{"compound": "potassium silver carbide KAgC2", "space_group": "P42/mmc, no. 131", "method": "r2SCAN", "remark": "doubtful: two programs disagree under PBEsol", "volume of the unit cell [Å³]": 197.4, "number of atoms in the cell": 8}
{"compound": "CrO2Pd delafossite", "method": "LDA", "volume of the unit cell (hexagonal axes) [Å³]": 123.0, "number of formula units Z": 3}
{"compound": "calcium cobalt nickel silicide CaCoNiSi2", "space_group": "I-4, no. 82", "method": "PBEsol", "volume of the unit cell (40 atoms) [Å³]": 586.5}
{"compound": "TiPtPb intermetallic", "space_group": "F-43m, no. 216", "method": "LDA", "volume of the unit cell [Å³]": 238.1, "number of atoms in the cell": 12}
{"compound": "cadmium mercury sulfide Cd3HgS4", "space_group": "Pmm2, no. 25", "method": "PET-OMat-S (machine-learned potential)", "volume of the unit cell [Å³]": 210.8, "number of atoms in the cell": 8}
{"compound": "lithium rhenium nitride LiRe2N4", "space_group": "Pnnm, no. 58", "method": "r2SCAN", "volume of the unit cell (14 atoms) [Å³]": 148.8}
{"compound": "ytterbium nickel hydride YbNiH3", "space_group": "Pm-3m, no. 221", "method": "r2SCAN", "volume of the unit cell (Z = 1) [Å³]": 42.40}
{"compound": "cesium magnesium lead chloride Cs2MgPbCl6", "space_group": "Fm-3m, no. 225", "method": "PBEsol", "volume of the unit cell [Å³]": 1196, "number of atoms in the cell": 40, "volume per atom [Å³]": 29.91}
{"compound": "Al6As5N", "space_group": "P31m, no. 157", "method": "PBEsol", "volume of the unit cell [Å³]": 241.7, "number of formula units Z": 1}
{"compound": "Mn2Te3O8", "space_group": "C2/c", "method": "r2SCAN+U", "volume of the unit cell (52 atoms) [Å³]": 825.8, "volume per atom [Å³]": 15.88}
{"compound": "plutonium tantalum oxide Pu6TaO12", "space_group": "R-3, no. 148", "method": "r2SCAN", "volume of the unit cell (hexagonal axes) [Å³]": 836.8, "number of formula units Z": 3}
{"compound": "YFCl2", "space_group": "P63/mmc", "method": "vdW-DF3-opt1", "volume of the unit cell (8 atoms) [Å³]": 165.9, "volume per atom [Å³]": 20.74}
{"compound": "BGe3N3O3", "space_group": "P63/m, no. 176", "method": "r2SCAN", "volume of the unit cell [Å³]": 247.0, "number of formula units Z": 2}
{"compound": "TlSe-type GaInTe2", "method": "r2SCAN+rVV10", "volume of the unit cell [Å³]": 477.0, "number of formula units Z": 4, "volume per atom [Å³]": 29.81}
{"compound": "BCSc", "space_group": "P63/mmc, no. 194", "method": "r2SCAN", "volume of the unit cell (6 atoms) [Å³]": 53.93}
{"compound": "paraelectric LiO3Ta", "method": "mBEEF", "volume of the unit cell (hexagonal axes) [Å³]": 314.3, "number of formula units Z": 6, "volume per atom [Å³]": 10.48}
{"compound": "lanthanum magnesium molybdenum oxide La4MgMo2O12", "space_group": "P-1, no. 2", "method": "HSE06", "volume of the unit cell [Å³]": 238.3, "number of atoms in the cell": 19}
{"compound": "AuSbSe", "space_group": "Pm", "method": "r2SCAN", "volume of the unit cell [Å³]": 143.8, "number of atoms in the cell": 6}
{"compound": "Nb3O12RbTe2", "space_group": "Pbcm, no. 57", "method": "r2SCAN", "volume of the unit cell (72 atoms) [Å³]": 1061, "volume per atom [Å³]": 14.73}
{"compound": "tin germanide SnGe3", "space_group": "R3m, no. 160", "method": "PBEsol", "volume of the unit cell (hexagonal axes, 24 atoms) [Å³]": 616.8, "volume per atom [Å³]": 25.70}
{"compound": "COZn4", "space_group": "P1, no. 1", "method": "r2SCAN", "volume of the unit cell [Å³]": 653.3, "number of atoms in the cell": 48, "volume per atom [Å³]": 13.61}
{"compound": "CdGa4SSb4", "space_group": "R3m, no. 160", "method": "r2SCAN", "volume of the unit cell (hexagonal axes) [Å³]": 846.1, "number of atoms in the cell": 30}
{"compound": "M'-O4TaYb", "method": "r2SCAN", "volume of the unit cell (Z = 2) [Å³]": 142.0}
{"compound": "calcium beryllium germanide CaBeGe", "space_group": "P-6m2, no. 187", "method": "r2SCAN", "volume of the unit cell [Å³]": 58.44, "number of formula units Z": 1, "volume per atom [Å³]": 19.48}
{"compound": "scandium aluminum oxide Sc3AlO6", "space_group": "Cm, no. 8", "method": "MACE-MPA-0+D3(BJ) (machine-learned potential)", "volume of the unit cell [Å³]": 242.5, "number of formula units Z": 2}
{"compound": "sodium lanthanum titanium oxide NaLaTi2O6", "space_group": "P4/mmm, no. 123", "method": "PBE", "volume of the unit cell (Z = 1) [Å³]": 119.0}
{"compound": "zirconium iridium silicide ZrIrSi2", "space_group": "Cmcm, no. 63", "method": "r2SCAN", "volume of the unit cell [Å³]": 258.7, "number of formula units Z": 4, "volume per atom [Å³]": 16.17}
{"compound": "barium aluminum ruthenium oxide Ba2AlRuO6", "space_group": "P4/mmm, no. 123", "method": "r2SCAN", "volume of the unit cell (Z = 1) [Å³]": 123.4}
{"compound": "NaPPdS4", "space_group": "I4/mcm, no. 140", "method": "r2SCAN", "volume of the unit cell (Z = 4) [Å³]": 667.8}
{"compound": "Au3Ag4 intermetallic", "space_group": "Immm, no. 71", "method": "HSE06", "volume of the unit cell [Å³]": 246.2, "number of atoms in the cell": 14}
{"compound": "Ga2GeTe", "space_group": "I-42d, no. 122", "method": "HSEsol+SOC", "volume of the unit cell (Z = 4) [Å³]": 414.5}
{"compound": "Sr6GaN5", "space_group": "P63/mcm", "method": "r2SCAN+D3(BJ)", "volume of the unit cell (24 atoms) [Å³]": 493.6}